First-principles data

Q: What does r²SCAN give for scandium sesquiselenide (Sc$_2$Se$_3$) (Fddd, no. 70)?
A: The dE_g/dT at 300 K is 0.01 meV/K, the energy gap shift due to zero-point motion is -52 meV, the band gap renormalization at 300 K is -42 meV, the E$_g$(300 K) − E$_g$(0 K) is 10 meV and the average ion-clamped dielectric constant is 8.40.